formula & space group & method & correction by AFQMC to the cohesive energy [eV per atom] \\
\hline
Se2SnSr & P4/mmm, tetragonal & AFQMC on cohesion (against r2SCAN+rVV10) & -0.13 \\